Calculated properties

1. europium(III) chloride (EuCl₃) (P2₁/m, no. 11): r2SCAN+rVV10 depth of the opposite-spin VBM below the overall VBM 0.14 eV, energy of the other spin channel's band edge above the conduction band minimum 4.31 eV
2. C₈H₄O₄Sn (20-1) (C2, no. 5), H (out of HC) termination above HO (out of HCO), C, C (out of HCO), C (out of HC) and C, from the bulk band edges: r2SCAN+rVV10 surface ionization energy 6.26 eV
3. ScGaMoO₆ (P4₂nm, no. 102): r2SCAN absolute value of eQV_zz/h at the gallium nucleus 10.1 MHz, highest nuclear quadrupole resonance frequency of gallium 5.32 MHz, electric field gradient Vzz at Mo -3.73 ×10²¹ V/m², quadrupole asymmetry parameter for molybdenum 0.18, absolute value of eQV_zz/h at the molybdenum nucleus 1.98 MHz, highest nuclear quadrupole resonance frequency of molybdenum 0.591 MHz
4. LaMgRhGe2 (I-4m2): r2SCAN unscreened Drude plasma energy 3.33 eV, minimum unscreened ħω_p over polarizations 3.17 eV, lowest bulk plasmon energy 14.85 eV, opaque-surface solar absorptance α_sol 49 %, luminous transmittance of a 10 nm thick film 28 %, bandwidth of hyperbolic dispersion 0.00 eV
5. Ca2Pt2Ag (Immm): r2SCAN G 30.1 GPa, Young's modulus 80.8 GPa, Poisson's ratio (μ) 0.34, calculated density 8.90 g/cm^3, bulk modulus −V(∂P/∂V) 84.0 GPa, AU 0.62
6. Cu₂InTe₃ (Imm2, no. 44): r2SCAN+rVV10 reflectivity (450 nm) 26 %, reflectivity (550 nm) 29 %, reflectivity (633 nm) 25 %, reflectivity (650 nm) 23 %
7. amorphous In38Sn36Al18Hf8 oxide: r2SCAN+rVV10 (remark: a learned potential made the glass) harmonic cV at 100 K 0.155 kJ/(kg K), harmonic cV at 150 K 0.235 kJ/(kg K), harmonic cV at 200 K 0.298 kJ/(kg K), harmonic cV at 250 K 0.346 kJ/(kg K), harmonic cV at 300 K 0.382 kJ/(kg K), harmonic cV at 400 K 0.427 kJ/(kg K)
8. Sr8Cr3RuO16 (I422): r2SCAN+U E_hull 0.0 meV/atom, calculated density 5.45 g/cm^3
9. rhombohedral KNdTe₂(0001)/cubic InP(111)B stack, fit 2: r2SCAN+rVV10 with HSE06 band edges (remark: 4f levels left out) valence band lineup (KNdTe₂ measured from InP) -0.0847 eV, conduction band lineup (KNdTe₂ measured from InP) 0.122 eV
10. SrBe₃O₄ (P-62c, no. 190), temp. 300 K: r2SCAN median free path of the heat carriers 10 nm, median phonon group velocity (heat-carrying modes) 3.9 km s⁻¹, median lifetime of heat-carrying phonons 2.6 ps
11. CrV₃P₄ (Pm, no. 6): PBEsol electronic density of states near the Fermi level (within about 0.2 eV) 0.563 states/eV per atom
12. Sc₂FeAl₈ (P4/mmm, no. 123): r2SCAN average Bader volume per Sc atom 11.5 Å³, average Bader volume per Fe atom 30.2 Å³, average Bader volume per Al atom 16.1 Å³
13. Tb₂Cu(SO₄)₂(TeO₃)₂ (P-1, no. 2): HSE06 (remark: 4f levels left out) calculated band gap 4.34 eV
14. C₂₀H₁₂F₆O₄ (P-1, no. 2): r2SCAN+rVV10 E_hull 333 meV/atom, atomization energy per atom 5.18 eV atom⁻¹, calculated density 1.74 g/cm^3
15. TaNi2 on Ga2AsSb(001): r2SCAN interface energy 0.76 J m-2
16. CaLaS2 (R-3m): PET-OMat-S (machine-learned potential) (remark: without LO-TO splitting) maximum zone-center phonon frequency (no LO-TO splitting) 259 cm-1